First-principles data

[r2SCAN meta-GGA] trigonal Ca5N (space group P-3m1): average volume per atom = 33 Å³/atom
[r2SCAN+rVV10] rhombohedral K4BeSb2 (space group R-3m): static ε_r = 7